First-principles data

Cu<sub>2</sub>HgGeTeS<sub>3</sub> (Cm); DFT (PBEsol); unit cell volume: 344.6 Å³; number of atoms in the cell: 16
LaMn7Pt24 (Pm-3m); r2SCAN meta-GGA; unit-cell volume: 494.4 Å³; number of atoms in the cell: 32; volume per atom: 15.45 Å³
Ba<sub>2</sub>ZrTiO<sub>6</sub> (Amm2); DFT (PBEsol); volume of the conventional unit cell: 276.0 Å³; number of atoms in the cell: 20
cubic CdF<sub>2</sub>; PBE+D3; cell volume V: 163.0 Å³; number of atoms in the cell: 12
3R-AgCoO<sub>2</sub>; SevenNet-0 (machine-learned potential); unit-cell volume (hexagonal axes): 130.3 Å³; number of atoms in the cell: 12
LiPtSn (F-43m); DFT (PBEsol); unit-cell volume (12 atoms): 230.9 Å³
AuAlS2 (C2/m); HISS; cell volume V (Z = 2): 153.6 Å³; volume per atom: 19.20 Å³
wurtzite BeO (P63mc); MACE-MPA-0 (machine-learned potential); volume of the unit cell (Z = 2): 28.28 Å³
AuBiS<sub>2</sub> (R-3m); r2SCAN meta-GGA; volume of the unit cell (hexagonal axes, Z = 3): 260.7 Å³
InGaNAs (I2<sub>1</sub>2<sub>1</sub>2<sub>1</sub>); SevenNet-0 (machine-learned potential); unit-cell volume: 313.0 Å³; number of formula units Z: 4
RuCuCo (P3m1); PET-OMat-S (machine-learned potential); unit cell volume (6 atoms): 74.82 Å³; volume per atom: 12.47 Å³
AgCuBeGeS<sub>4</sub> (I-4); r2SCAN meta-GGA; cell volume V: 295.4 Å³; number of atoms in the cell: 16; volume per atom: 18.46 Å³
La<sub>2</sub>Pd<sub>4</sub>Pt<sub>2</sub>Al (C2/m); DFT (PBEsol); unit cell volume (Z = 2): 332.9 Å³
MgIn<sub>2</sub>S<sub>4</sub> (I-4); r2SCAN meta-GGA; unit cell volume (Z = 2): 357.6 Å³
Ba<sub>2</sub>Mg<sub>3</sub>Hf<sub>2</sub>Co<sub>2</sub> (P2/m); PET-OMat-S (machine-learned potential); conventional cell volume (Z = 1): 225.9 Å³
Pb<sub>2</sub>SSe (P-4m2); DFT (PBEsol); volume of the unit cell: 147.8 Å³; number of atoms in the cell: 4; volume per atom: 36.94 Å³